r2SCAN+U+rVV10 run on molybdenum(III) chloride (space group Fddd, no. 70) finished: total magnetization per formula unit = 0.00 Bohr magnetons